First-principles data

Cu₂CdSiSe₃S (Cm, No. 8) by r2SCAN with HSE06 band edges → p-type pinning energy E_pin(p) − E_VBM 0.12 eV, n-type doping limit below the CBM 0.74 eV
PoO₂ (Fm3̄m, No. 225) by r2SCAN with HSE06 band edges → p-type pinning energy E_pin(p) − E_VBM 1.25 eV, n-type doping limit below the CBM 0.56 eV
KIO₄ (I4₁/a, No. 88) by r2SCAN with HSE06 band edges (remark: only lower bounds) → p-type pinning energy E_pin(p) − E_VBM 2.36 eV
Hf2Pd2AlSb (I-42d) by r2SCAN with HSE06 band edges → p-type pinning energy E_pin(p) − E_VBM 0.39 eV, n-type doping limit below the CBM -0.25 eV